At the RPBE level, Na2O [Pn-3m, cubic] shows a unit cell volume of 134.0 Å³ and a number of atoms in the cell of 6.
At the PBEsol+D3 level, MgAl2SnO6 [P-3m1, trigonal] shows a unit cell volume of 109.3 Å³ and a number of atoms in the cell of 10.
At the r²SCAN level, AuAg3 [I4/mmm, tetragonal] shows a conventional cell volume (Z = 2) of 138.6 Å³.
At the HSEsol level, W2N [P63/mmc] shows a volume of the unit cell of 70.78 Å³ and a number of formula units Z of 2.
At the PET-OMAD-S+D3(BJ) (machine-learned potential) level, PbSiCl6 [C2, monoclinic] shows a unit cell volume of 447.6 Å³, a number of atoms in the cell of 16 and a volume per atom of 27.98 Å³.
According to SevenNet-0 (machine-learned potential), PbBi [P-6m2, hexagonal] has a cell volume V of 63.64 Å³ and a number of formula units Z of 1.
At the MACE-MPA-0 (machine-learned potential) level, ZnHgSe2 [Cm, monoclinic] shows a unit cell volume of 434.1 Å³ and a number of atoms in the cell of 16.
At the PET-OMat-S (machine-learned potential) level, HfTiC [Cmmm] shows a volume of the conventional unit cell of 177.9 Å³ and a number of formula units Z of 4.
According to GGA-PBE, ScPb2NbO6 [Pmm2] has a cell volume V of 145.2 Å³ and a number of atoms in the cell of 10.
At the r2SCAN+U level, In2CrO3 [C2/m, monoclinic] shows a volume of the conventional unit cell of 225.6 Å³, a number of atoms in the cell of 12 and a volume per atom of 18.80 Å³.
At the r²SCAN level, CrPd15Zn4 [P4/mmm, tetragonal] shows a volume of the unit cell of 291.2 Å³, a number of formula units Z of 1 and a volume per atom of 14.56 Å³.
According to r2SCAN+rVV10, Ba3SbBO3 [P63/mmc, hexagonal] has a volume of the unit cell of 390.7 Å³, a number of atoms in the cell of 16 and a volume per atom of 24.42 Å³.
At the r²SCAN level, Sr2BiRhO6 [P21/c, monoclinic] shows a unit cell volume of 269.6 Å³, a number of formula units Z of 2 and a volume per atom of 13.48 Å³.
According to r²SCAN, PbLa2Te4 [I-42d, tetragonal] has a unit-cell volume (Z = 4) of 935.2 Å³.
At the SevenNet-0 (machine-learned potential) level, CaZrPd4P4 [C2/m, monoclinic] (remark: doubtful: it relaxed to a cell whose proportions differ from the given one's by over 8%) shows a volume of the conventional unit cell (20 atoms) of 331.8 Å³ and a volume per atom of 16.59 Å³.
At the r²SCAN level, Si [C2/m, monoclinic] shows a conventional cell volume (12 atoms) of 258.8 Å³ and a volume per atom of 21.57 Å³.
According to SCAN, orthorhombic BaTiO3 has a volume of the unit cell of 130.7 Å³ and a number of formula units Z of 2.
According to PET-OMat-S (machine-learned potential), Zr4VC3N2 [R-3m, rhombohedral] has a unit-cell volume (hexagonal axes, 30 atoms) of 356.2 Å³ and a volume per atom of 11.87 Å³.
At the GGA-PBEsol level, K5AgSe3 [P-62m] shows a cell volume V (9 atoms) of 321.1 Å³.
At the TPSS level, In3AlN4 [Cm, monoclinic] shows a cell volume V of 231.7 Å³, a number of formula units Z of 2 and a volume per atom of 14.48 Å³.
According to GGA-PBEsol, Ta2CN [P4/mmm, tetragonal] has a cell volume of 42.92 Å³, a number of formula units Z of 1 and a volume per atom of 10.73 Å³.
At the r2SCAN+rVV10 level, CoMnSe3 [Pmn21, orthorhombic] shows a volume of the conventional unit cell of 1446 Å³ and a number of atoms in the cell of 80.
At the PET-OMat-S (machine-learned potential) level, Ti2InN [P63/mmc, hexagonal] shows a unit-cell volume (8 atoms) of 116.8 Å³ and a volume per atom of 14.60 Å³.
At the SOGGA level, Ag2CuIn2 [C2/m, monoclinic] shows a cell volume V (10 atoms) of 177.2 Å³.